Computed values

Within r2SCAN+D4, a neutral O interstitial in AgIn4AlSe8 (space group P-42m) (28-atom cell, from the pure elements) is found to have an energy of formation of -1.19 eV.
V2WCo (space group P4/mmm) was studied in r2SCAN, where its G equals 72 GPa and its Young's modulus E equals 195 GPa.